Calculated properties

Task: estimate the r²SCAN result for ThNd2Si4 (Immm).
Answer: formation enthalpy -0.8 eV per atom

Task: estimate the r²SCAN result for AlAu2Mg (P6_3/mmc).
Answer: bulk elastic modulus 112 GPa

Task: estimate the PBEsol+DMFT result for a neutral oxygen self-interstitial (O_i) in MgCrO4 (magnesium chromate) (C2/m) (supercell of 24 atoms).
Answer: largest paramagnetic-state d-shell local moment at long times 0.066 Bohr magnetons and largest equal-time local magnetic moment of any d shell 1.680 Bohr magnetons

Q: What does r2SCAN+D3(BJ) give for a sheet of InBi2Se4 (R-3m) (2 layers)?
A: The cleavage energy is 0.3 J/m^2.